DFT results

When CdHfGeO$_5$ in #15 is calculated with r2SCAN, the ΔH$_f$ is -2.42 eV per atom.
We ran PBEsol on KSmB$_{12}$ in #225 and found that its ΔH$_f$ is -0.30 eV per atom.
When TiIrS$_4$ in #10 is calculated with r2SCAN+rVV10, the ΔH$_f$ is -0.91 eV per atom.
We ran PBEsol on NbHfB$_2$ in #38 and found that its ΔH$_f$ is -0.81 eV per atom.